Simulation summary

We ran PBEsol+DMFT on Mn3CoNi4 in P4/mmm (+3% biaxial strain in the (001) plane) and found that its largest paramagnetic-state d-shell local moment at long times is 2.912 μ_B and its maximum equal-time d-shell moment is 3.239 μ_B. When MoP₄Ta₂W in Amm2 is calculated with MS1, the calculated band gap is 0.00 eV. When YRu2Sb2 in I4/mmm is calculated with r²SCAN, the N(EF) including spin-orbit coupling is 0.44 per eV per atom. When Cl₆CsHPt in P1 is calculated with r2SCAN+rVV10, the cell volume per atom is 27.1 A^3/atom. When BiLuO₆Sr₂ in C2/m ((010) biaxial strain, ε = -0.8%) is calculated with GGA-PBEsol, the calculated minimum direct energy gap is 2.127 eV. When Ca2MnGa3 in P63/mmc is calculated with r²SCAN, the N_3d(EF) of Ca in states/(eV·Ca atom) is 0.25, the N_3d(EF) of Mn in states/(eV·Mn atom) is 0.35, the N_4s(EF) of Ga in states/(eV·Ga atom) is 0.039 and the N_4p(EF) of Ga in states/(eV·Ga atom) is 0.24. When Pt₆SnTa in P4/mmm is calculated with HSE, the bulk modulus B0 is 243 GPa. We ran r²SCAN on BaBrCaP in R3m and found that its lowest optical-branch frequency at the BZ center (negative for an imaginary mode) is 67.19 1/cm, its lattice thermal conductivity at room temperature, averaged over x, y and z is 1.432 W/(m·K), its κ_lat ⊥ c at room temperature is 1.669 W/(m·K), its c-axis lattice thermal conductivity at room temperature is 0.959 W/(m·K) and its mean κ_lat of the monoisotopic crystal at room temperature is 1.439 W/(m·K).